Simulation summary

1. Pd2Pt5Zn2 in C2/m: r²SCAN reflectivity at 450 nm 63 %, reflectivity at 550 nm 68 %, reflectivity at 633 nm 71 %, reflectivity at 650 nm 71 %
2. MgAg4Sb in C2/m: r²SCAN reflectivity at 450 nm 68 %, reflectivity at 550 nm 70 %, reflectivity at 633 nm 72 %, reflectivity at 650 nm 73 %
3. Sr3Pd in Cmcm: r2SCAN+rVV10 reflectivity at 450 nm 41 %, reflectivity at 550 nm 57 %, reflectivity at 633 nm 64 %, reflectivity at 650 nm 65 %
4. La3Rh8Bi in R3m: r²SCAN reflectivity at 450 nm 54 %, reflectivity at 550 nm 56 %, reflectivity at 633 nm 61 %, reflectivity at 650 nm 62 %
5. LaYIr4Si4 in P4/mmm: r²SCAN reflectivity at 450 nm 43 %, reflectivity at 550 nm 42 %, reflectivity at 633 nm 46 %, reflectivity at 650 nm 46 %
6. MgIn in R-3m: r²SCAN reflectivity at 450 nm 83 %, reflectivity at 550 nm 78 %, reflectivity at 633 nm 64 %, reflectivity at 650 nm 71 %
7. Ca2Pd5Ga5 in Pmmm: r²SCAN reflectivity at 450 nm 46 %, reflectivity at 550 nm 56 %, reflectivity at 633 nm 66 %, reflectivity at 650 nm 67 %
8. Sr2IrInN in P4/mmm: r²SCAN reflectivity at 450 nm 42 %, reflectivity at 550 nm 60 %, reflectivity at 633 nm 72 %, reflectivity at 650 nm 72 %
9. Sr2NiPdGa4 in Amm2: r²SCAN reflectivity at 450 nm 42 %, reflectivity at 550 nm 45 %, reflectivity at 633 nm 56 %, reflectivity at 650 nm 60 %
10. La2MgPd3Sb4 in P-4m2: r²SCAN reflectivity at 450 nm 49 %, reflectivity at 550 nm 47 %, reflectivity at 633 nm 47 %, reflectivity at 650 nm 47 %
11. Zn12Bi in I4/mmm: r²SCAN reflectivity at 450 nm 85 %, reflectivity at 550 nm 85 %, reflectivity at 633 nm 84 %, reflectivity at 650 nm 84 %
12. Sr2Zn12Al5 in R-3m: r²SCAN reflectivity at 450 nm 75 %, reflectivity at 550 nm 75 %, reflectivity at 633 nm 74 %, reflectivity at 650 nm 73 %